Calculated properties

compound & symmetry & functional & result \\
\hline
Mo$_2$O$_2$(PO$_4$)(P$_2$O$_7$) & P$\bar{1}$ & r2SCAN+U & cell volume (Z = 2) 517.7 Å³; volume per atom 14.38 Å³ \\
BiSc$_3$S$_6$ & P2$_1$/m & r2SCAN+rVV10 & cell volume 415.0 Å³; number of atoms in the cell 20 \\